DFT results

1. NaCl-type ThP(100) grown on hexagonal Li₃As(10-11): r²SCAN+rVV10 (remark: this method failed a lab check: work of separation) work of separation 1.18 J/m²
2. orthorhombic LaYO₃(001) grown on cubic CdSe(110): r²SCAN+rVV10 work of separation 1.13 J/m², shortest distance across 2.15 Å, interface dipole -1.29 eV